V2TmK3O8 [P-3m1] was studied in r2SCAN meta-GGA (remark: 4f moments left out), where its total magnetic moment per atom equals 0.00 μB per atom.
Within HSE06 hybrid DFT, K5InB6O12 [C2] is found to have a calculated minimum direct energy gap of 4.22 eV.
A neutral S-on-Se antisite defect in ordered ZnS0.5Se0.5 [R3m] (28-atom host supercell) was studied in PBE+D3(BJ), where its calculated largest E_g near the Fermi energy equals 1.857 eV and its calculated energy gap between occupied and unoccupied states equals 1.857 eV.
Within SevenNet-0 (machine-learned potential), Pb2SrBaO6 [Imm2] is found to have a highest phonon frequency at q = 0 for the cell used in the calculation of 562.2 cm^-1.
2H-Si was studied in SCAN, where its total energy with respect to the diamond structure equals 14.11 meV/atom.
Sr2AsCl [C2/c] was studied in G0W0 with spin-orbit coupling, where its calculated energy band gap equals 2.57 eV.
Ta3Hf2C5 [I4/mmm] was studied in r2SCAN meta-GGA, where its heat of formation equals -0.86 eV atom⁻¹.
Li3As [P63/mmc] was studied in r2SCAN meta-GGA, where its hole eff. mass (directional harmonic avg.) equals 0.549 m0.